Computed values

r²SCAN run on Au5Ba6Sn in Immm finished: real part of the dielectric constant at a wavelength of 633 nm = -3.3, imaginary part of the dielectric constant at a wavelength of 633 nm = 6.8
r2SCAN+rVV10 run on PbBi2Te4/HfS2 vdW heterojunction finished: binding energy E_b = 13.47 meV/Å², interlayer distance = 3.475 Å, interface dipole energy = -0.101 eV
r²SCAN run on CoGa8Mg2 in P4/mmm finished: Co 3d orbital occupancy per atom = 8.0, occupied Co 3d band center relative to the Fermi level = -1.77 eV, Ga 4s orbital occupancy per atom = 1.2, occupied Ga 4s band center relative to the Fermi level = -6.19 eV, Ga 4p orbital occupancy per atom = 2.2, occupied Ga 4p band center relative to the Fermi level = -4.03 eV
GGA-PBEsol run on Cd3STe2(100) surface in Imm2, 11.1 Å thin film finished: surface ionization potential = 5.4 eV
r2SCAN+rVV10 run on Sc4SeTe4 in C2/m finished: interband ε_2 averaged over 800–2500 nm = 8.0
r2SCAN+rVV10 run on Cu2MgSnTe4 in P-42m finished: first-neighbor distance r(Cu–Te) = 2.57 Å, first-neighbor distance r(Mg–Te) = 2.76 Å, first-neighbor distance r(Sn–Te) = 2.81 Å
r²SCAN run on Au6Mg5Pt in Immm finished: real part of the dielectric constant at a wavelength of 633 nm = -15, imaginary part of the dielectric constant at a wavelength of 633 nm = 14
r²SCAN run on In2MgPt2 in Pmmn finished: Pt 5d partial density of states at the Fermi level per eV per Pt atom = 0.30, In 5s partial density of states at the Fermi level per eV per In atom = 0.080, In 5p partial density of states at the Fermi level per eV per In atom = 0.44
r2SCAN+rVV10 run on BrCs4HSe in I4mm finished: distance to the convex hull = 41 meV per atom, energy of cohesion = 2.58 eV per atom, theoretical density = 4.06 g cm⁻³
rMS-RPBEl run on Ti5B3Si2 in C2/m finished: DOS within ~0.4 eV of E_F = 0.484 states/eV per atom
r2SCAN with HSE06 band edges run on diamond cubic Si in Fd-3m, Si vacancy (remark: In silicon so small a cell misses the pairing of the vacancy's bonds, so +1 comes out stable, which it isn't, and in r2SCAN the levels were 0.4 eV off) finished: ZPL position for electron capture by a center of charge +1 = 0.64 eV, relaxation energy for electron capture in charge state +1 = 0.32 eV, average phonon energy ⟨ħω⟩ for electron trapping at a defect of charge +1 = 28 meV, lower bound on the electron–phonon coupling strength (Huang–Rhys S) for electron capture at defect charge +1 = 11.2, classical ΔE_b for nonradiative electron capture at charge +1 = 0.08 eV, photoluminescence peak energy for radiative recombination of a conduction-band electron with the defect in charge state +1 = 0.33 eV
r²SCAN run on EuI3O9 in P21/c finished: O 2p orbital occupancy per atom = 4.9, mean energy of the filled oxygen 2p states measured from the valence band edge = -2.25 eV
r2SCAN+U run on AlCrF6In in C2 finished: magnetic moment = 0.4 μB/atom
r²SCAN run on MgRu5Sc6 in Immm finished: interband contribution to ε_2 at 0.5 eV = 71, interband contribution to ε_2 at 0.75 eV = 44, interband contribution to ε_2 at 1 eV = 37, interband contribution to ε_2 at 1.25 eV = 23, interband contribution to ε_2 at 1.5 eV = 16, interband contribution to ε_2 at 2 eV = 15
HSE06+SOC run on Ag3P7Si in P21/m, electrons as charge carriers finished: S at carrier concentration 1e+18 cm⁻³ and T = 300 K = -450 μV/K, S at carrier concentration 1e+19 cm⁻³ and T = 300 K = -260 μV/K, S at carrier concentration 1e+20 cm⁻³ and T = 300 K = -116 μV/K, S at carrier concentration 1e+21 cm⁻³ and T = 300 K = -30 μV/K
DD-RSH-CAM run on M'-LuO4Ta, tantalum-on-lutetium antisite (Ta_Lu) finished: trap level E_t − E_v (+2/+1) = 4.60 eV, trap depth E_c − E_t (+2/+1) = 2.35 eV, trap level E_t − E_v (+1/0) = 5.57 eV, trap depth E_c − E_t (+1/0) = 1.38 eV, trap level E_t − E_v (0/−1) = 5.89 eV, trap depth E_c − E_t (0/−1) = 1.06 eV
r2SCAN+rVV10 with independent particles and HSE06's gap, at long wavelengths run on icosahedral boron arsenide (AsB6) finished: long-wavelength birefringence in the independent-particle approximation = 0.076, static refractive index in the independent-particle approximation = 2.69
r2SCAN+rVV10 run on Ba3Sr2LaTe6 in C2/m finished: N(E_F) with SOC = 0.24 per eV per atom
r2SCAN+rVV10 run on CsHo3Te5 in Pnma finished: cell volume per atom = 37 A^3/atom
r2SCAN shifted to the HSE06 gap run on Cr3GaMn2Se8 in R-3m finished: refractive index in the long-wavelength limit = 3.04, electronic contribution to the dielectric constant = 9.23, real refractive index (589 nm) = 3.82, Δn (long-wavelength limit) = 0.043, birefringence (λ = 589 nm) = 0.152, threshold energy for direct absorption of 1 per micrometer = 1.16 eV
Boltzmann equation in the hybrid HSE06 run on In3O5Rb in Pnma finished: relative coherence contribution to the lattice thermal conductivity at room temperature (BTE, HSE06) = 17.26 %, phonon ⟨Γ/ω⟩ at room temperature (HSE06, BTE) = 3.64 %
r²SCAN run on GaZr2 in I4/mcm finished: energy below which phonons contribute half of the electrical resistivity at 77 K = 14 meV
r²SCAN run on FePt2Ti(101) surface in I4/mmm, top layer Pt, then Fe finished: WF = 4.6 eV
r²SCAN run on PdRhScZn in F-43m finished: second-order elastic constant C11 = 154 GPa, second-order elastic constant C12 = 153 GPa, second-order elastic constant C44 = 71.0 GPa
r2SCAN+rVV10 run on C14H10O5 in P-1 finished: cell volume per atom = 9 A^3/atom
r2SCAN+U run on Cu3NiO9P2 in P21/c finished: largest magnetic moment from the spin density integrated over an atomic sphere = 1.73 Bohr magnetons, mean spin-splitting energy over the uppermost 1 eV of the occupied bands = 0.013 eV, average spin splitting within 1 eV above the conduction band minimum = 0.002 eV, energy difference E_non-AM − E_AM between the most stable non-altermagnetic and altermagnetic orders = 0.6 meV per magnetic atom
r²SCAN run on HgMnIO6 in C2 finished: first-neighbor distance r(I–O) = 1.86 Å, first-neighbor distance r(Mn–O) = 1.92 Å, first-neighbor distance r(Hg–O) = 2.34 Å
r²SCAN run on Rb2PtO2 in I4/mmm finished: magnetic moment = 0.0 μB/atom
r²SCAN run on Pu3Ga4Al7 in C2/m finished: resistivity–mean free path product along the worst axis = 55.5 ×10⁻¹⁶ Ω m²
r2SCAN+rVV10 run on CuGdSnTe3 in Cmcm finished: distance to the convex hull = 47 meV per atom, energy of cohesion = 3.99 eV per atom, theoretical density = 7.02 g cm⁻³, formation enthalpy with spin-orbit coupling = -0.742 eV per atom
HSE run on GaLa2N3 in C2/c, chromium substituting for gallium (Cr_Ga) finished: trap level E_t − E_v (0/−1) = 2.23 eV, trap depth E_c − E_t (0/−1) = 0.40 eV, trap level E_t − E_v (−1/−2) = 2.32 eV, trap depth E_c − E_t (−1/−2) = 0.31 eV
HSE06+D3(BJ) run on Br2IIn in P-1, under 2 GPa finished: cell volume per atom = 31 A^3/atom